Calculated properties

According to r2SCAN+U+rVV10, Tl2CoI4 (space group P21/m) has a net magnetization of 0.00 Bohr magnetons per atom.
According to r2SCAN+rVV10, BiTeI (space group C2/m) has a net magnetization of 0.00 Bohr magnetons per atom.